- ReOF₃ (P4₂/mnm): r2SCAN+rVV10 EFG V_zz (Re) -31.7 ×10²¹ V/m², rhenium electric field gradient (EFG) asymmetry parameter 0.31, absolute value of the nuclear quadrupole coupling constant of rhenium 1489 MHz, max. NQR freq. (Re) 438 MHz, EFG V_zz (O) 1.91 ×10²¹ V/m², oxygen electric field gradient (EFG) asymmetry parameter 0.29
- Ba3Sc4O9 (R-3): DFT (r2SCAN) bulk elastic modulus 132 GPa
- Zn₄Ba₄N (I4/mmm): DFT (r2SCAN) E_form -0.27 eV atom⁻¹
- Li2CeNpSe4 (P2/m): DFT (r2SCAN) hole eff. mass (b direction) 22 m₀
- ZnHg₂Be₃S₆ (P3m1): hybrid DFT (HSE06) calculated band gap 1.12 eV
- Nb6C3N2 (C2/m): PBEsol+DMFT max. long-lived d moment (PM state) 0.084 Bohr magnetons, largest equal-time local magnetic moment of any d shell 1.661 Bohr magnetons, QP mass enhancement 1.076
- cotunnite HfO₂ (Pnma): DFT (r2SCAN) vibrational Helmholtz free energy at 50 K 70 meV atom⁻¹, vibrational Helmholtz free energy at 100 K 68 meV atom⁻¹, vibrational Helmholtz free energy at 200 K 60 meV atom⁻¹, vibrational Helmholtz free energy at 298 K 44 meV atom⁻¹, vibrational Helmholtz free energy at 600 K -39 meV atom⁻¹, vibrational Helmholtz free energy at 1000 K -204 meV atom⁻¹
- V2RuIr (Immm): DFT (r2SCAN) D(E_F) with spin-orbit interaction 0.47 per eV per atom, cohesive energy with SOC 5.91 eV atom⁻¹
- AuSc₄C₂As (P6̄m2): DFT (r2SCAN) free-carrier plasma frequency 3.47 eV, square root of the mean-square Fermi velocity 3.38 ×10⁵ m/s, resistivity–mean free path product (ρλ) 19.6 ×10⁻¹⁶ Ω m², smallest principal plasma frequency 0.52 eV, largest principal value of ω_p 4.24 eV, resistivity–mean free path product along the best axis 13.4 ×10⁻¹⁶ Ω m²
- SiTe₂ (I4̄2d), (1 1 0) facet, outermost layer SiTe₂, subsurface SiTe₂, from the bulk band edges: r2SCAN+rVV10 surface electron affinity 4.49 eV
- Y2TeSe (R3m), -1.5% uniaxial strain along [11-20]: DFT (r2SCAN) volume 26.4 Å³/atom
- CuRhNiSb (F4̄3m): DFT (r2SCAN) absorption cross section per particle volume (C_abs/V) for a small sphere immersed in water, 400 to 700 nm 20 μm²/μm³, absorption cross section per particle volume (C_abs/V) for a small sphere immersed in water, 700 to 1350 nm 8.3 μm²/μm³
- NbCo5 (Cmmm): DFT (r2SCAN) R(450 nm) 63 %, R(550 nm) 63 %, R(633 nm) 62 %, R(650 nm) 62 %
- MnCaSe₂ (P3̄m1): r2SCAN + SOC magnetocrystalline anisotropy constant 0.033 MJ/m³, magnetic anisotropy energy (MAE) 0.019 meV per magnetic atom
- Ni3CoF8 (C222), at 300 K: r2SCAN+U median phonon MFP for thermal transport 28 nm, v_median of heat-carrying phonons 2.4 km/s, τ_median of heat-conducting phonons 11 ps
- TiAl₂BaO₆ (I4̄2m): DFT (r2SCAN) directionally averaged hole effective mass (harmonic mean) 1.189 m₀